Calculations on triclinic C11H8N4O7 [P-1, triclinic] with r²SCAN+rVV10 yield a hole effective mass along a of 2.0 mₑ.
Calculations on orthorhombic AgBaCuS2 [Cmme, orthorhombic] with DFT (r2SCAN) yield a hole eff. mass (b direction) of 0.58 mₑ, a hole effective mass along a of 0.63 mₑ and a m*h,∥c of 1.6 mₑ.
Calculations on NaAg2SbCl8 [P-1] with r²SCAN+rVV10 yield a hole mass 5° off the c-axis of 4.2 mₑ, a hole effective mass at 13° from [1−10] of 11 mₑ and a hole effective mass at 11° from [110] of 22 mₑ.
Calculations on rhombohedral BaCa2MoO6 [R-3, rhombohedral] with DFT (r2SCAN) yield an effective mass of holes in the a–b plane of 4.2 mₑ and a m*h,∥c of 31 mₑ.
With DFT (r2SCAN), we obtain for tetragonal CaGeP2 [I-42d, tetragonal] an effective mass of holes in the a–b plane of 0.69 mₑ and a m*h,∥c of 0.25 mₑ.
Calculations on tetragonal KNpO4Sr [I4mm, tetragonal] with DFT (r2SCAN) yield an effective mass of holes in the a–b plane of 1.8 mₑ.
With r²SCAN+rVV10, we obtain for Ba2PaSe2S2 [I4/mmm] an effective mass of holes in the a–b plane of 0.22 mₑ.
Calculations on TbTmS2Cl2 [Pmm2] with r²SCAN+rVV10 yield a hole eff. mass (b direction) of 0.22 mₑ and a hole effective mass along a of 1.2 mₑ.